Simulation summary

Ba2HIO6 in Cm
functional: r2SCAN
energy above the convex hull: 1 meV/atom
atomization energy per atom: 4.23 eV/atom
mass per unit volume: 5.61 g/cm3
ΔHf (incl. SOC): -1.751 eV/atom

Na2CdGe2S6 in Cc
functional: r2SCAN
energy above the convex hull: 0.0 meV/atom
atomization energy per atom: 3.43 eV/atom
mass per unit volume: 3.07 g/cm3
experimental value: density = 3.121 g/cm³ (monoclinic, calculated from X-ray cell)

Ra2USe4 in Pbam
functional: r2SCAN+rVV10
energy above the convex hull: 27 meV/atom
atomization energy per atom: 4.85 eV/atom
mass per unit volume: 6.86 g/cm3
ΔHf (incl. SOC): -1.974 eV/atom

K4CdZnGe2 in C2/m
functional: r2SCAN
energy above the convex hull: 2 meV/atom
atomization energy per atom: 1.92 eV/atom
mass per unit volume: 3.08 g/cm3

Tl2BaPuBr8 in P2/m
functional: r2SCAN+rVV10
energy above the convex hull: 81 meV/atom
atomization energy per atom: 3.44 eV/atom
mass per unit volume: 5.55 g/cm3
ΔHf (incl. SOC): -1.543 eV/atom

PbCd2NpO6 in R3
functional: r2SCAN
energy above the convex hull: 52 meV/atom
atomization energy per atom: 4.59 eV/atom
mass per unit volume: 8.41 g/cm3
ΔHf (incl. SOC): -1.950 eV/atom

FrBa2Co2F9 in R3m
functional: r2SCAN+U
energy above the convex hull: 24 meV/atom
mass per unit volume: 6.00 g/cm3
ΔHf (incl. SOC): -3.219 eV/atom

NaTbGeO4 in Pnma
functional: r2SCAN
remark: 4f levels left out
energy above the convex hull: 0.0 meV/atom
mass per unit volume: 5.41 g/cm3

SrPr2Sc2O7 in I4/mmm
functional: r2SCAN
remark: 4f levels left out
energy above the convex hull: 49 meV/atom
mass per unit volume: 5.63 g/cm3

K3Pm2DyS6 in C2/m
functional: r2SCAN+rVV10
remark: 4f levels left out
energy above the convex hull: 2 meV/atom
mass per unit volume: 3.98 g/cm3

Ba2TbRuO6 in Fm-3m
functional: r2SCAN
remark: 4f levels left out
energy above the convex hull: 0.0 meV/atom
mass per unit volume: 7.13 g/cm3
total mag. moment w/o 4f contribution: 0.00 μB per formula unit

LiCaCrF6 in P-31c
functional: r2SCAN+U
energy above the convex hull: 0.0 meV/atom
mass per unit volume: 3.23 g/cm3

Mn(H2PO4)2·4H2O in P-1
functional: r2SCAN+U+rVV10
energy above the convex hull: 0.0 meV/atom
mass per unit volume: 2.24 g/cm3

CrNb3Se6 in P1
functional: r2SCAN
energy above the convex hull: 80 meV/atom
atomization energy per atom: 4.74 eV/atom
mass per unit volume: 6.35 g/cm3

Li2CuCl4 in C2/m
functional: r2SCAN
energy above the convex hull: 12 meV/atom
atomization energy per atom: 3.24 eV/atom
mass per unit volume: 2.72 g/cm3

antiperovskite Sr3SbN in Pm-3m
functional: r2SCAN+rVV10
energy above the convex hull: 0.0 meV/atom
atomization energy per atom: 3.85 eV/atom
mass per unit volume: 4.81 g/cm3
ΔHf (incl. SOC): -1.170 eV/atom

Li2CdZrSe4 in P2/m
functional: r2SCAN
energy above the convex hull: 59 meV/atom
atomization energy per atom: 3.79 eV/atom
mass per unit volume: 5.15 g/cm3

Sr2(OH)2BrCl in P3m1
functional: r2SCAN
energy above the convex hull: 1 meV/atom
atomization energy per atom: 4.35 eV/atom
mass per unit volume: 3.48 g/cm3

Ba2(H2PO3)2(C2O4) in C2/c
functional: r2SCAN+rVV10
energy above the convex hull: 148 meV/atom
atomization energy per atom: 5.21 eV/atom
mass per unit volume: 3.57 g/cm3

C13H13NO2 in P21
functional: r2SCAN+rVV10
energy above the convex hull: 205 meV/atom
atomization energy per atom: 5.00 eV/atom
mass per unit volume: 1.36 g/cm3

RbAtF in I4/mmm
functional: r2SCAN+rVV10
energy above the convex hull: 52 meV/atom
mass per unit volume: 5.61 g/cm3
ΔHf (incl. SOC): -1.871 eV/atom

CeCrS3 in Pnma
functional: r2SCAN
energy above the convex hull: 0.0 meV/atom
atomization energy per atom: 5.01 eV/atom
mass per unit volume: 4.92 g/cm3

ZrS2I2 in P-1
functional: r2SCAN+rVV10
energy above the convex hull: 7 meV/atom
atomization energy per atom: 4.12 eV/atom
mass per unit volume: 4.40 g/cm3
ΔHf (incl. SOC): -1.105 eV/atom

VO2F in P1
functional: r2SCAN
energy above the convex hull: 30 meV/atom
atomization energy per atom: 5.42 eV/atom
mass per unit volume: 3.49 g/cm3